First-principles data

## NiPt in P-1
DFT-r2SCAN results
unsigned on-site spin magnetic moment (Ni, w/ SOC): 0.95 μ_B
unsigned on-site spin magnetic moment (Pt, w/ SOC): 0.33 μ_B
total spin moment M_spin with spin–orbit coupling (SOC): 1.20 μB per formula unit

## TaCrPd6 in P4/mmm
DFT-r2SCAN results
unsigned on-site spin magnetic moment (Cr, w/ SOC): 3.55 μ_B

## Na2CeNpCl8 in P-1
r2SCAN+U results
unsigned on-site spin magnetic moment (Ce, w/ SOC): 0.99 μ_B
unsigned on-site spin magnetic moment (Np, w/ SOC): 3.53 μ_B
total spin moment M_spin with spin–orbit coupling (SOC): 4.87 μB per formula unit

## Hf2ZrGa2 in P4/mbm
DFT-r2SCAN results
unsigned on-site spin magnetic moment (Zr, w/ SOC): 0.47 μ_B

## K4AtO6 in R-3c
DFT-r2SCAN results
unsigned on-site spin magnetic moment (O, w/ SOC): 0.16 μ_B
total spin moment M_spin with spin–orbit coupling (SOC): 1.00 μB per formula unit

## PbPaWO6 in P-31c
DFT-r2SCAN results
unsigned on-site spin magnetic moment (Pa, w/ SOC): 0.14 μ_B
unsigned on-site spin magnetic moment (W, w/ SOC): 0.33 μ_B
total spin moment M_spin with spin–orbit coupling (SOC): 0.92 μB per formula unit

## RaPu(PO4)2 in C2/c
r2SCAN+U results
unsigned on-site spin magnetic moment (Pu, w/ SOC): 3.50 μ_B
total spin moment M_spin with spin–orbit coupling (SOC): 3.86 μB per formula unit

## MnZr2TaO8 in C2/m
r2SCAN+U results
unsigned on-site spin magnetic moment (Mn, w/ SOC): 3.41 μ_B
total spin moment M_spin with spin–orbit coupling (SOC): 4.00 μB per formula unit

## Mn4Pt15Sn in P4/mmm
DFT-r2SCAN results
unsigned on-site spin magnetic moment (Mn, w/ SOC): 4.06 μ_B
total spin moment M_spin with spin–orbit coupling (SOC): 18.30 μB per formula unit

## KPdCmO3 in C2/m
DFT-r2SCAN results
size of the spin moment μS per curium atom with spin-orbit interaction included: 6.17 μ_B

## RbPaVO4 in Imma
r2SCAN+U results
unsigned on-site spin magnetic moment (V, w/ SOC): 2.25 μ_B

## Co2PtSn4 in R-3m
DFT-r2SCAN results
unsigned on-site spin magnetic moment (Co, w/ SOC): 0.66 μ_B

## Rb2CeNpO6 in Fm-3m
DFT-r2SCAN results
unsigned on-site spin magnetic moment (Np, w/ SOC): 0.96 μ_B

## Fe2Pt9Cu in P4/mmm
DFT-r2SCAN results
unsigned on-site spin magnetic moment (Fe, w/ SOC): 3.54 μ_B
total spin moment M_spin with spin–orbit coupling (SOC): 9.09 μB per formula unit

## CoAu5Zn6 in C2/m
DFT-r2SCAN results
unsigned on-site spin magnetic moment (Co, w/ SOC): 1.78 μ_B

## Cs3Y3USe8 in R-3m
r2SCAN+rVV10 results
unsigned on-site spin magnetic moment (U, w/ SOC): 1.84 μ_B
total spin moment M_spin with spin–orbit coupling (SOC): 1.89 μB per formula unit

## CmZnPO in R-3m
DFT-r2SCAN results
size of the spin moment μS per curium atom with spin-orbit interaction included: 6.17 μ_B

## Y4CoAu in P-1
DFT-r2SCAN results
unsigned on-site spin magnetic moment (Y, w/ SOC): 0.15 μ_B
unsigned on-site spin magnetic moment (Co, w/ SOC): 1.13 μ_B

## Ti4Au2Zn5 in P2/m
DFT-r2SCAN results
unsigned on-site spin magnetic moment (Ti, w/ SOC): 0.89 μ_B

## Ca4PuTe5 in I4/mmm
r2SCAN+rVV10 results
unsigned on-site spin magnetic moment (Pu, w/ SOC): 5.20 μ_B
total spin moment M_spin with spin–orbit coupling (SOC): 5.76 μB per formula unit

## Cu3(SeO3)2I2 in C2/m
r2SCAN+U+rVV10 results
unsigned on-site spin magnetic moment (Cu, w/ SOC): 0.62 μ_B